Calculated properties

crystal; symmetry; method; field gradient Vzz (Cu) [×10²¹ V/m²]; field gradient's asymmetry (Cu); quadrupole coupling size (Cu) [MHz]; highest NQR line (Cu) [MHz]
tetragonal Pd12CuSn3; P4/mmm, tetragonal; r²SCAN; -0.38; 0.00; 2.03; 1.01